Calculations on Tl2Ra3O5Cl2 [I4/mmm] with r2SCAN meta-GGA yield a plasma frequency ω$_p$ of 1.27 eV, a v$_F$,rms of 4.12 ×10⁵ m/s, a product of resistivity and mean free path of 150 ×10⁻¹⁶ Ω m², a minimum plasma energy ħω_p of 0.20 eV, a largest principal value of ω$_p$ of 1.54 eV and a ρλ product along the best axis of 100 ×10⁻¹⁶ Ω m².